{"formula": "In2AlBAs4", "sg": "Amm2", "case": "at 4 GPa", "xc": "DFT (PBEsol)", "volume [Å³ per atom]": 21.6}
{"formula": "TiMn3Cu2S8", "sg": "R-3m", "xc": "r2SCAN meta-GGA", "resistivity times mean free path along worst axis [×10⁻¹⁶ Ω m²]": 45.5, "spin polarisation of current [%]": 100}
{"formula": "AgCaPO4", "sg": "Cmcm", "xc": "r2SCAN meta-GGA", "energy above hull [meV/atom]": 21, "cohesive energy [eV/atom]": 5.21, "density [g/cm³]": 4.49}
{"formula": "Dion–Jacobson Ta3Ba2CsO10", "case": "oxygen self-interstitial (O_i), optimal growth conditions for forming the defect", "xc": "r2SCAN with HSE06 band edges", "formation energy with Fermi level at valence band top (charge +2) [eV]": -0.27, "formation energy with Fermi level at valence band top (charge +1) [eV]": 0.41, "formation energy with Fermi level at valence band top (charge 0) [eV]": 1.88, "formation energy with Fermi level at valence band top (charge -1) [eV]": 5.29, "formation energy with Fermi level at valence band top (charge -2) [eV]": 7.67}
{"formula": "Fm-3m TiN(100) on Pm-3m CsPbF3(100)", "xc": "r2SCAN+rVV10", "shortest distance across [Å]": 2.10}
{"formula": "mazorite (Ba3P2O8)", "case": "at T = 600 K", "xc": "r2SCAN meta-GGA", "lattice thermal conductivity within one 100 nm grain (a) [W/(m K)]": 0.91, "lattice thermal conductivity within one 100 nm grain (b) [W/(m K)]": 0.91, "lattice thermal conductivity within one 100 nm grain (c) [W/(m K)]": 1.1}
{"formula": "InBiSe3", "sg": "R3m", "case": "tin incorporated on the indium sublattice (Sn_In)", "xc": "r2SCAN+rVV10 with HSE06 band edges", "zero phonon line (hole capture at charge 0) [eV]": 0.77, "relaxation energy (hole capture at charge 0) [eV]": 0.29, "mean phonon energy (hole capture at charge 0) [meV]": 17, "lower bound on the Huang Rhys factor (hole capture at charge 0)": 17.3, "classical barrier to nonradiative capture (hole capture at charge 0) [eV]": 0.19, "emission peak if radiative (hole capture at charge 0) [eV]": 0.48}
{"formula": "GaCo2Nb2Sb", "sg": "I-42d", "xc": "r2SCAN + SOC", "valence spin splitting [meV]": 0.00, "conduction spin splitting [meV]": 0.00}
{"formula": "Nb3Sc11O24", "sg": "P1", "case": "oxygen vacancy (V_O), Wyckoff site 1a, x = 0.47, y = 0.15, z = 0.01", "xc": "r2SCAN with HSE06 band edges", "remark": "further charges may be stable", "unpaired electrons (charge +2)": 0.00, "unpaired electrons (charge +1)": 1}
{"formula": "Cd4S2SeTe", "sg": "P-4m2", "xc": "r2SCAN meta-GGA", "lowest optical phonon at the zone centre (negative if imaginary) [cm⁻¹]": 32.97, "mean lattice thermal conductivity at 300 K [W/(m K)]": 4.869, "lattice thermal conductivity across the c axis at 300 K [W/(m K)]": 5.351, "lattice thermal conductivity along the c axis at 300 K [W/(m K)]": 3.905, "mean lattice thermal conductivity at 300 K with a single isotope of each element [W/(m K)]": 4.952}
{"formula": "LiPuO2(PO4)", "sg": "P-1", "xc": "r2SCAN+U", "nearest neighbours (P–O) [Å]": 1.52, "nearest neighbours (Pu–O) [Å]": 1.74, "nearest neighbours (Li–O) [Å]": 1.99}
{"formula": "Bi2La2O7", "sg": "Fd-3m", "xc": "r2SCAN meta-GGA", "plasma frequency [eV]": 1.72, "rms Fermi velocity [×10⁵ m/s]": 1.86, "resistivity times mean free path [×10⁻¹⁶ Ω m²]": 33.2}
{"formula": "MgCu2O4", "sg": "Fd-3m", "xc": "r2SCAN+U", "shear modulus [GPa]": 65, "Young's modulus [GPa]": 174}
{"formula": "AlIn2Ir3", "sg": "P4/mmm", "case": "(001)-plane biaxial strain: +1.2%", "xc": "TM", "calculated band gap [eV]": 0.00}
{"formula": "BaV3B4O12", "sg": "P1", "xc": "r2SCAN+U", "formation energy [eV per atom]": -2.68}
{"formula": "SrCoO3", "sg": "Pna21", "xc": "r2SCAN+U", "Curie Weiss temperature [K]": -4.4}
{"formula": "Ta2Se9", "sg": "C2/c", "xc": "r2SCAN+rVV10", "energy above hull [meV/atom]": 31, "cohesive energy [eV/atom]": 4.25, "density [g/cm³]": 6.28, "formation energy with spin-orbit coupling [eV/atom]": -0.518}
{"formula": "Sc5Sb4S", "sg": "R-3m", "xc": "r2SCAN+rVV10", "bulk modulus [GPa]": 77}
{"formula": "UBa2Na2O2S4", "sg": "P-1", "case": "fluorine incorporated on the oxygen sublattice (F_O)", "xc": "r2SCAN with HSE06 band edges", "zero phonon line (electron capture at charge +1) [eV]": 1.66, "relaxation energy (electron capture at charge +1) [eV]": 0.58, "mean phonon energy (electron capture at charge +1) [meV]": 46, "lower bound on the Huang Rhys factor (electron capture at charge +1)": 12.7, "classical barrier to nonradiative capture (electron capture at charge +1) [eV]": 0.50, "emission peak if radiative (electron capture at charge +1) [eV]": 1.08}
{"formula": "YLa3O6", "sg": "R-3", "case": "hydrogen interstitial (H_i), optimal growth conditions for forming the defect", "xc": "r2SCAN with HSE06 band edges", "formation energy with Fermi level at valence band top (charge +1) [eV]": -1.88, "formation energy with Fermi level at valence band top (charge -1) [eV]": 4.67}
{"formula": "PbCsI3", "sg": "P4/mbm", "xc": "PET-MAD-S 1.6 (machine-learned potential)", "shear modulus (Hill average) [GPa]": 6.60, "Young's modulus (Hill average) [GPa]": 17.40, "energy relative to the Pnma structure [meV/atom]": 20.59, "Poisson's ratio (Hill average)": 0.319, "longitudinal speed of sound in a polycrystal [km/s]": 2.259, "transverse speed of sound in a polycrystal [km/s]": 1.165}
{"formula": "CuAu-ordered Ga2SbAs(112) slab", "sg": "P-4m2", "case": "top layer Ga2SbAs, then Ga2SbAs, from the bulk band edges", "xc": "r2SCAN+rVV10", "surface electron affinity [eV]": 4.45}
{"formula": "Sn4Ni2La3", "sg": "C2/m", "xc": "r2SCAN meta-GGA", "elastic constant (C11) [GPa]": 100, "elastic constant (C12) [GPa]": 70.6, "elastic constant (C13) [GPa]": 32.2, "elastic constant (C22) [GPa]": 126, "elastic constant (C23) [GPa]": 43.3, "elastic constant (C33) [GPa]": 131}
{"formula": "BaB2Se4", "sg": "Cc", "case": "fluorine incorporated on the selenium sublattice (F_Se), 4a (0.1, 0.22, 0.53), allowed μi giving the lowest defect ΔHf", "xc": "r2SCAN+rVV10 with HSE06 band edges", "remark": "further charges may be stable", "formation energy with Fermi level in mid gap [eV]": 1.61}
{"formula": "Cu3BaS3", "sg": "Pm-3n", "case": "neutral sulfur self-interstitial (S_i), pure-element reservoirs, 28-atom supercell", "xc": "MACE-MPA-0 (machine-learned potential)", "formation energy [eV]": 0.56}
{"formula": "PbClI(100) slab", "sg": "P4/nmm", "case": "t_film = 11.8 Å", "xc": "mBEEF", "surface ionization energy [eV]": 7.08}
{"formula": "Ni8VB2", "sg": "C2/m", "xc": "r2SCAN meta-GGA", "absorption of a small sphere in water (400 to 700 nm) [μm²/μm³]": 13, "absorption of a small sphere in water (700 to 1350 nm) [μm²/μm³]": 3.2}
{"formula": "SnScSbS5", "sg": "Pnma", "xc": "r2SCAN+rVV10", "density [g/cm³]": 3.81, "energy above competing phases [meV/atom]": 58, "cohesive energy [eV/atom]": 4.16}
{"formula": "Sn3Ir4MgLa2", "sg": "P-4m2", "xc": "r2SCAN meta-GGA", "interband ε2 (0.5 eV)": 39, "interband ε2 (0.75 eV)": 33, "interband ε2 (1 eV)": 28, "interband ε2 (1.25 eV)": 21, "interband ε2 (1.5 eV)": 19, "interband ε2 (2 eV)": 20}
{"formula": "TaSnS4", "sg": "C2/m", "xc": "r2SCAN+rVV10", "bulk modulus [GPa]": 36}
{"formula": "Ba2CaPtO6", "sg": "Fm-3m", "xc": "r2SCAN meta-GGA", "volume [Å³ per atom]": 14.7}
{"formula": "AgCuRu2ZrSc2", "sg": "I4mm", "xc": "r2SCAN meta-GGA", "formation energy [eV per atom]": -0.52}